compound  symmetry  functional  result
V6O13  C2/m  optB86b-vdW  volume of the conventional unit cell (38 atoms) 433.2 Å³
cubic perovskite NiAgF3  -  r2SCAN meta-GGA  unit-cell volume (5 atoms) 61.15 Å³; volume per atom 12.23 Å³
Zn3MgS4  P-43m, no. 215  HSEsol  unit cell volume 160.2 Å³; number of formula units Z 1; volume per atom 20.02 Å³
GaY2Si2  Immm, no. 71  HSE12s  unit cell volume (10 atoms) 203.5 Å³; volume per atom 20.35 Å³